Computed values

With LDA, we obtain for O3 Sb1 Sr1 in C2/m, monoclinic an elastic Debye temperature of 380.2 K. With r2SCAN+U, we obtain for the copper manganese fluoride CuMnF6 in R-3, rhombohedral a nearest neighbours (Mn–F) of 1.82 Å and a nearest neighbours (Cu–F) of 1.99 Å. With r2SCAN+rVV10, we obtain for the sodium silver indium chloride NaAg2InCl6 in R3, rhombohedral an electron effective mass of 0.43 electron masses. Calculations on NiCu3 in Pm-3m (on the lattice of PtCu3) with r2SCAN yield a density of states within about 0.2 eV of the Fermi level of 0.667 states/eV per atom, a mean Fermi velocity of 3.952 10⁵ m/s, a largest spin moment on one atom of 0.000 μB, a Drude plasma energy (mean over directions) of 5.662 eV and a resistivity times mean free path, ρλ (mean over directions) of 8.469 10⁻¹⁶ Ω m². With PBEsol, we obtain for the Y-Au-Li compound Y4Au3Li in P4/mmm, tetragonal (under biaxial strain of -1.2% in the (001) plane) a lowest optical phonon at the zone centre (negative if imaginary) of 39.83 cm⁻¹. With r2SCAN+rVV10, we obtain for glassy In0.56Zn0.23Sn0.21O1.49 (remark: a learned potential made the glass) a density of 6.643 g/cm³, a Young's modulus of 108.564 GPa, a mean coordination of the cations of 5.381, a mean bond length of 2.109 Å and a formation energy of -1.728 eV/atom. With r2SCAN+rVV10, we obtain for Au1 Cl1 O3 Se1 in P-1, triclinic a bulk over shear modulus of 2.41, a longitudinal sound speed of 2.69 km/s, a transverse sound speed of 1.39 km/s, a mean sound speed of 1.56 km/s, a Debye temperature of 179 K and a minimum lattice thermal conductivity of 0.45 W/(m K). With r2SCAN+rVV10, we obtain for BaTiSe3 in P63/mmc (remark: elastically unstable) a density of 5.46 g/cm³. With AM05, we obtain for the manganese silicide Mn3Si in Fm-3m, cubic a formation energy of -0.4 eV per atom. Experiment gives Mn3Si (Fm-3m) a formation enthalpy of -137 kJ/mol (298 K). With PET-OMAD-S (machine-learned potential), we obtain for a neutral Sb vacancy in rock-salt LaSb in Fm-3m (32-atom cell, Sb-rich) a formation energy of 1.8 eV. Calculations on a Pd(110) (Fm-3m)/YbIn(110) (Pm-3m) stack with r2SCAN+rVV10 yield a work of separation of 3.86 J/m², a shortest distance across of 2.66 Å and a contact potential of 1.28 eV. With r2SCAN, we obtain for a V_{Pd} (q = 0) center in Sr-Pd-Ga compound SrPdGa3 in Cmcm, orthorhombic (under palladium-rich conditions) a formation energy of 2.2 eV.